crystal; symmetry; case; theory; result
Mo2TiSe6; C2/m, no. 12; same cell size and shape as Zr2TiSe6; LDA; D(E) averaged from about 0.2 eV below to about 0.2 eV above E_F 0.547 states/eV per atom
CsGe; I4_1/acd, no. 142; -; r²SCAN; CBM effective mass 0.65 m_e
Rb2MoF4Br2; I4/mmm, no. 139; -; HSE06; lowest zone-centre optic mode frequency (negative when imaginary) -79.14 cm^-1
Ag4MnTe4; I-42m; -; r2SCAN+rVV10; calculated E_gap 0.00 eV